Computed values

HSE06 run on SnCa3Se4 [No. 47] finished: calculated bandgap energy = 1.58 eV
r2SCAN run on Y2C2Se [No. 15] finished: 400–700 nm absorption cross section per volume of a sphere in water in the small-particle limit = 26 μm²/μm³, 700–1350 nm absorption cross section per volume of a sphere in water in the small-particle limit = 5.7 μm²/μm³
r2SCAN run on Zn2CuPd6 [No. 136] finished: CIELAB lightness L* = 81, colour parameter a* = 1, yellowness (b*) = 3, chroma C* = 3
r2SCAN+rVV10 run on Pnnm CaCl2 (010)/Pn-3m Cu2O (110) finished: minimum distance across the interface d_min = 2.16 Å
PBEsol run on ScGeBiTe4, sheet, +1.5% biaxial strain in its plane (remark: doubtful) finished: ionization potential = 5.76 eV
PBEsol+U run on Fe2P2O7 [No. 14] finished: average electron effective mass = 6.05 m_e
r2SCAN run on RuCa2H6 [No. 225] finished: avg. Bader charge (Ca) = 1.51 e, avg. Bader charge (Ru) = -0.03 e, avg. Bader charge (H) = -0.50 e
r2SCAN+U run on Np3NiRb2O12 [No. 12] finished: NN Np–O separation = 1.86 Å, NN Ni–O separation = 2.02 Å, NN Rb–O separation = 3.22 Å
r2SCAN run on AlGaNiFe [No. 47] finished: mean Fe Bader volume = 14.7 Å3, mean Ni Bader volume = 14.7 Å3, mean Ga Bader volume = 12.6 Å3, mean Al Bader volume = 6.3 Å3
r2SCAN run on Ti4Ir2Zn3 [C2/m] finished: unscreened Drude plasma frequency ħω_p = 2.80 eV, lowest principal unscreened plasma frequency = 2.34 eV, position of the lowest plasmon resonance = 15.10 eV, absorptance averaged over the solar spectrum in the opaque limit = 45 %, T_vis of a 10 nm film = 25 %, width of the hyperbolic frequency range = 0.00 eV
r2SCAN+rVV10 run on TiBa2Se3S [No. 71] finished: elastic constant C44 = 20.8 GPa, elastic constant C55 = 19.0 GPa, elastic constant C66 = 35.2 GPa
r2SCAN run on TlCu2La2 [No. 127] finished: mass per unit volume = 8.24 g cm⁻³, formation energy with respect to competing phases = 20 meV/atom, electronic density of states at the Fermi level N(EF) = 0.69 per eV per atom
r2SCAN+rVV10 run on C16H12CdN10S2 [No. 2] finished: ΔE_hull = 259 meV/atom, E_coh = 4.99 eV/atom, mass per unit volume = 1.85 g cm⁻³
HSE06 run on Cu2EuKF8 [No. 97] finished: calculated direct band gap = 4.07 eV
HSE06 run on AlP [P42/mnm] finished: calculated bandgap energy = 2.51 eV [measured: AlP (zincblende, F-43m): band gap = 2.45 eV (298 K, indirect)]
r2SCAN run on HoIrSi [Pnma] finished: avg. Bader charge (Ho) = 1.61 e, avg. Bader charge (Ir) = -1.74 e, avg. Bader charge (Si) = 0.13 e